* Sn2NaAs2 [R-3m]: r2SCAN+rVV10 ε2^inter(0.5 eV) 0.01, ε2^inter(0.75 eV) 0.48, ε2^inter(1 eV) 8.6, ε2^inter(1.25 eV) 18, ε2^inter(1.5 eV) 8.3, ε2^inter(2 eV) 12
* Sn3La5Br [P6_3/mcm]: r2SCAN ε2^inter(0.5 eV) 21, ε2^inter(0.75 eV) 18, ε2^inter(1 eV) 23, ε2^inter(1.25 eV) 19, ε2^inter(1.5 eV) 17, ε2^inter(2 eV) 14